DFT results

Crystal	Space group	Functional	Remark	Result
K2S5Si2	R3, No. 146	r²SCAN+rVV10	-	unit-cell volume (hexagonal axes) 1517 Å³; number of formula units Z 6; volume per atom 28.10 Å³
YInSe3	Cmc21	r²SCAN+rVV10	-	unit-cell volume (20 atoms) 585.4 Å³
CsCl-type AlIr	-	PET-OMat (a learned potential that was trained on PBE), at its own relaxed structure and not DFT's	-	unit-cell volume (2 atoms) 27.38 Å³
Ag5S3	P21/c	r²SCAN+rVV10	-	unit-cell volume (Z = 4) 616.6 Å³
Co4NiRh	Amm2	r2SCAN meta-GGA	-	unit-cell volume 135.5 Å³; number of formula units Z 2
Ga3In2P3Sb2	R3m, No. 160	MACE-MPA-0 (machine-learned potential)	-	unit-cell volume (hexagonal axes, 30 atoms) 797.2 Å³
MoSnS4	P-6m2	rVV10	-	unit-cell volume 124.4 Å³; number of atoms in the cell 6
HgTe5	P3221, No. 154	r²SCAN+rVV10	-	unit-cell volume 597.2 Å³; number of atoms in the cell 18
Hg3SSeTe	P3m1, No. 156	DFT-LDA	-	unit-cell volume (Z = 1) 171.1 Å³
O3TiY	R-3c, No. 167	MACE-MPA-0 (machine-learned potential)	-	unit-cell volume (hexagonal axes) 353.1 Å³; number of atoms in the cell 30; volume per atom 11.77 Å³
lutetium sesquioxide	Pnma, No. 62	r2SCAN meta-GGA	-	unit-cell volume 262.4 Å³; number of formula units Z 4
CsF2Tl	P4/mmm, No. 123	DFT-LDA	-	unit-cell volume 89.09 Å³; number of atoms in the cell 4
Ba2Sb	I4/mmm, No. 139	r²SCAN+rVV10	-	unit-cell volume (Z = 4) 511.1 Å³
Li2MgPb	F-43m, No. 216	r2SCAN meta-GGA	-	unit-cell volume (16 atoms) 322.9 Å³
dibismuth tritelluride	R-3c, No. 167	MACE-MPA-0 (machine-learned potential)	-	unit-cell volume (hexagonal axes, 30 atoms) 1154 Å³
K2ThCu2S4	C2/m	PET-OMat-S (machine-learned potential)	-	unit-cell volume (18 atoms) 421.7 Å³
AgAu3S2	C2/m, No. 12	DFT (PBE)	-	unit-cell volume (24 atoms) 557.2 Å³
sillenite-type bismuth silicon oxide	-	vdW-DF2	-	unit-cell volume (Z = 2) 1153 Å³
AlB3Sb4	P-6m2	PET-OMat-S+D3(BJ) (machine-learned potential)	doubtful: it relaxed to a cell whose proportions differ from the given one's by over 8%	unit-cell volume (8 atoms) 161.6 Å³
Ag5Ni3	Cmmm, No. 65	r2SCAN meta-GGA	-	unit-cell volume 235.0 Å³; number of formula units Z 2
Hf4ReOs4Sn	R-3m	r2SCAN meta-GGA	-	unit-cell volume (hexagonal axes, 30 atoms) 510.3 Å³
C3NbSi2	P63mc, No. 186	DFT-LDA	-	unit-cell volume (12 atoms) 135.8 Å³; volume per atom 11.31 Å³
GeO16Si6Sn	C2, No. 5	r2SCAN meta-GGA	-	unit-cell volume (48 atoms) 715.9 Å³
Cd3MgSe2Te2	P3m1, No. 156	r2SCAN meta-GGA	-	unit-cell volume (8 atoms) 253.4 Å³
S2Sb2Te	R-3m, No. 166	r²SCAN+D3(BJ)	-	unit-cell volume (hexagonal axes) 401.5 Å³; number of atoms in the cell 15; volume per atom 26.77 Å³
WReO6	P4/mmm	MACE-MPA-0 (machine-learned potential)	-	unit-cell volume (Z = 1) 112.0 Å³; volume per atom 14.01 Å³
SnYZn	P63/mmc, No. 194	r²SCAN+rVV10	-	unit-cell volume (Z = 4) 273.8 Å³
NiY2Zn	P4/mmm, No. 123	AM05	-	unit-cell volume 80.84 Å³; number of atoms in the cell 4
Au2InO4	I41/a, No. 88	HSE06 hybrid DFT	-	unit-cell volume (28 atoms) 347.6 Å³; volume per atom 12.41 Å³
vanadium trifluoride oxide	Cmc21, No. 36	r²SCAN+D3(BJ)	-	unit-cell volume (20 atoms) 247.1 Å³
Bi3Cl12Y	Im-3m, No. 229	DFT (PBEsol)	-	unit-cell volume 1216 Å³; number of formula units Z 2
Cd2RuSc2	I4/mmm, No. 139	rev-vdW-DF2	-	unit-cell volume (10 atoms) 196.4 Å³; volume per atom 19.64 Å³